Computed values

MgNi$_4$Sb [F$\bar{4}$3m]
functional: DFT-LDA
unit cell volume: 304.3 Å³
number of atoms in the cell: 24

BaCuGa$_2$Si [Imm2]
functional: r²SCAN
unit cell volume (Z = 2): 204.8 Å³